GaAlO3 (R32), N on O's site, site 9e at 0.71 0 0.5; r2SCAN with HSE06 band edges (remark: further charges may be stable); transition level above valence band (+3/+2): 1.07 eV; transition level below conduction band (+3/+2): 4.96 eV; transition level above valence band (+2/+1): 1.26 eV; transition level below conduction band (+2/+1): 4.76 eV; transition level above valence band (+1/0): 1.31 eV; transition level below conduction band (+1/0): 4.72 eV
stannite Cu<sub>2</sub>CdGeSe<sub>4</sub>, H at an interstitial site (H<sub>i</sub>); r2SCAN with HSE06 band edges; transition level above valence band (+1/0): 0.84 eV; transition level below conduction band (+1/0): 0.01 eV